With r2SCAN meta-GGA, we obtain for Zr₂Pt₄Zn₃ (C2/m, no. 12) a unscreened plasma energy of free electrons of 3.76 eV, a least unscreened plasma energy over polarisations of 2.61 eV, a lowest plasmon of 14.23 eV, a plasmonic quality −ε1/ε2 at 633 nm of 0.01, a sunlight absorbed by an opaque piece of 44 % and a daylight through a 10 nm film of 23 %.

Calculations on Hf₃Au₂Al₄ (C2/m, no. 12) with r2SCAN meta-GGA yield a unscreened plasma energy of free electrons of 3.60 eV, a least unscreened plasma energy over polarisations of 2.80 eV, a lowest plasmon of 15.60 eV, a sunlight absorbed by an opaque piece of 46 %, a daylight through a 10 nm film of 25 % and a width of hyperbolic range of 0.00 eV.

With r2SCAN meta-GGA, we obtain for TaCo₂Ru (P4/mmm, no. 123) a unscreened plasma energy of free electrons of 5.22 eV, a least unscreened plasma energy over polarisations of 4.64 eV, a lowest plasmon of 16.59 eV, a sunlight absorbed by an opaque piece of 39 %, a daylight through a 10 nm film of 13 % and a width of hyperbolic range of 0.00 eV.

Calculations on Ba₂Pd₂Cu (C2/c, no. 15) with r2SCAN meta-GGA yield a unscreened plasma energy of free electrons of 2.47 eV, a least unscreened plasma energy over polarisations of 2.03 eV, a lowest plasmon of 7.17 eV, a sunlight absorbed by an opaque piece of 51 %, a daylight through a 10 nm film of 36 % and a width of hyperbolic range of 0.00 eV.

Calculations on Pd₆PtCu (P4/mmm, no. 123) with r2SCAN meta-GGA yield a unscreened plasma energy of free electrons of 5.16 eV, a least unscreened plasma energy over polarisations of 4.40 eV, a lowest plasmon of 23.49 eV, a plasmonic quality −ε1/ε2 at 633 nm of 0.89, a sunlight absorbed by an opaque piece of 25 % and a daylight through a 10 nm film of 23 %.

With r2SCAN meta-GGA, we obtain for Zr2Ir (I4/mcm) a unscreened plasma energy of free electrons of 3.39 eV, a lowest plasmon of 15.55 eV, a sunlight absorbed by an opaque piece of 41 %, a daylight through a 10 nm film of 20 %, a width of hyperbolic range of 0.00 eV and a mean interband ε2 from 800 to 2500 nm of 49.

Calculations on V8Al4C3N (P-3m1) with r2SCAN meta-GGA yield a unscreened plasma energy of free electrons of 3.88 eV, a least unscreened plasma energy over polarisations of 1.65 eV, a lowest plasmon of 13.54 eV, a sunlight absorbed by an opaque piece of 48 %, a daylight through a 10 nm film of 25 % and a width of hyperbolic range of 0.00 eV.

With r2SCAN meta-GGA, we obtain for Ba₃Mg₂In₉ (Immm, no. 71) a unscreened plasma energy of free electrons of 3.40 eV, a least unscreened plasma energy over polarisations of 2.88 eV, a lowest plasmon of 10.74 eV, a plasmonic quality −ε1/ε2 at 633 nm of 0.23, a sunlight absorbed by an opaque piece of 37 % and a daylight through a 10 nm film of 17 %.

Calculations on Tm₅Pt₃ (P6₃/mcm, no. 193) with r2SCAN meta-GGA yield a unscreened plasma energy of free electrons of 2.74 eV, a least unscreened plasma energy over polarisations of 2.26 eV, a lowest plasmon of 13.38 eV, a plasmonic quality −ε1/ε2 at 633 nm of 0.22, a sunlight absorbed by an opaque piece of 41 % and a daylight through a 10 nm film of 26 %.

With r2SCAN meta-GGA, we obtain for BaSi (Cmcm) a unscreened plasma energy of free electrons of 1.74 eV, a least unscreened plasma energy over polarisations of 1.11 eV, a lowest plasmon of 10.42 eV, a sunlight absorbed by an opaque piece of 59 %, a daylight through a 10 nm film of 38 % and a width of hyperbolic range of 0.00 eV.

With r2SCAN meta-GGA, we obtain for Pt₁₂AgSn₃ (P4/mmm, no. 123) a unscreened plasma energy of free electrons of 3.19 eV, a least unscreened plasma energy over polarisations of 2.00 eV, a lowest plasmon of 22.90 eV, a plasmonic quality −ε1/ε2 at 633 nm of 0.16, a sunlight absorbed by an opaque piece of 38 % and a daylight through a 10 nm film of 15 %.

Calculations on Sm₂Ir₃Ge₅ (Ibam, no. 72) with r2SCAN meta-GGA yield a unscreened plasma energy of free electrons of 2.55 eV, a least unscreened plasma energy over polarisations of 2.48 eV, a lowest plasmon of 17.51 eV, a sunlight absorbed by an opaque piece of 51 %, a daylight through a 10 nm film of 31 % and a width of hyperbolic range of 0.00 eV.

With r2SCAN meta-GGA, we obtain for CuSn (Pnma) a unscreened plasma energy of free electrons of 7.02 eV, a least unscreened plasma energy over polarisations of 5.85 eV, a lowest plasmon of 13.58 eV, a plasmonic quality −ε1/ε2 at 633 nm of 0.59, a sunlight absorbed by an opaque piece of 24 % and a daylight through a 10 nm film of 14 %.

Calculations on CaMg₅Ni₂ (Immm, no. 71) with r2SCAN meta-GGA yield a unscreened plasma energy of free electrons of 5.19 eV, a least unscreened plasma energy over polarisations of 4.95 eV, a lowest plasmon of 10.66 eV, a plasmonic quality −ε1/ε2 at 633 nm of 0.49, a sunlight absorbed by an opaque piece of 27 % and a daylight through a 10 nm film of 24 %.

Calculations on NbNi₃Pd₂ (Cmmm, no. 65) with r2SCAN meta-GGA yield a unscreened plasma energy of free electrons of 3.65 eV, a least unscreened plasma energy over polarisations of 3.01 eV, a plasmonic quality −ε1/ε2 at 633 nm of 0.03, a sunlight absorbed by an opaque piece of 35 %, a daylight through a 10 nm film of 11 % and a width of hyperbolic range of 0.00 eV.

With r2SCAN meta-GGA, we obtain for Pt₃AgP (C2/m, no. 12) a unscreened plasma energy of free electrons of 4.27 eV, a least unscreened plasma energy over polarisations of 3.85 eV, a plasmonic quality −ε1/ε2 at 633 nm of 0.12, a sunlight absorbed by an opaque piece of 43 %, a daylight through a 10 nm film of 30 % and a width of hyperbolic range of 0.00 eV.

With r2SCAN meta-GGA, we obtain for Sr2MgAg3Ga4 (P-4m2) a unscreened plasma energy of free electrons of 5.49 eV, a least unscreened plasma energy over polarisations of 4.44 eV, a lowest plasmon of 11.66 eV, a plasmonic quality −ε1/ε2 at 633 nm of 1.4, a sunlight absorbed by an opaque piece of 27 % and a daylight through a 10 nm film of 43 %.

Calculations on Rh₂CuB (Cmcm, no. 63) with r2SCAN meta-GGA yield a unscreened plasma energy of free electrons of 4.64 eV, a least unscreened plasma energy over polarisations of 3.45 eV, a lowest plasmon of 22.92 eV, a sunlight absorbed by an opaque piece of 40 %, a daylight through a 10 nm film of 19 % and a width of hyperbolic range of 0.00 eV.

Calculations on LiMgGa₄ (P6̄m2, no. 187) with r2SCAN meta-GGA yield a unscreened plasma energy of free electrons of 5.32 eV, a least unscreened plasma energy over polarisations of 5.25 eV, a lowest plasmon of 13.76 eV, a sunlight absorbed by an opaque piece of 42 %, a daylight through a 10 nm film of 9 % and a width of hyperbolic range of 0.00 eV.

Calculations on YTe₂S (Cmcm, no. 63) with r²SCAN+rVV10 yield a unscreened plasma energy of free electrons of 6.76 eV, a least unscreened plasma energy over polarisations of 0.30 eV, a lowest plasmon of 16.95 eV, a plasmonic quality −ε1/ε2 at 633 nm of 1.8 and a sunlight absorbed by an opaque piece of 38 %.

With r2SCAN meta-GGA, we obtain for Ru₂Zn₃Sn₂ (Pnma, no. 62) a unscreened plasma energy of free electrons of 3.69 eV, a least unscreened plasma energy over polarisations of 1.64 eV, a lowest plasmon of 16.40 eV, a sunlight absorbed by an opaque piece of 53 %, a daylight through a 10 nm film of 28 % and a width of hyperbolic range of 0.38 eV.

With r2SCAN meta-GGA, we obtain for CoRh₃Zn₂ (P4/mmm, no. 123) a unscreened plasma energy of free electrons of 5.41 eV, a least unscreened plasma energy over polarisations of 4.80 eV, a lowest plasmon of 18.37 eV, a plasmonic quality −ε1/ε2 at 633 nm of 0.20, a sunlight absorbed by an opaque piece of 36 % and a daylight through a 10 nm film of 20 %.

With r2SCAN meta-GGA, we obtain for WIr₂ (Cmcm, no. 63) a unscreened plasma energy of free electrons of 5.76 eV, a least unscreened plasma energy over polarisations of 4.17 eV, a sunlight absorbed by an opaque piece of 40 %, a daylight through a 10 nm film of 13 %, a width of hyperbolic range of 0.00 eV and a mean interband ε2 from 800 to 2500 nm of 28.

Calculations on LaPdAgZn (R3m, no. 160) with r2SCAN meta-GGA yield a unscreened plasma energy of free electrons of 4.76 eV, a least unscreened plasma energy over polarisations of 3.22 eV, a lowest plasmon of 9.25 eV, a plasmonic quality −ε1/ε2 at 633 nm of 0.61, a sunlight absorbed by an opaque piece of 37 % and a daylight through a 10 nm film of 41 %.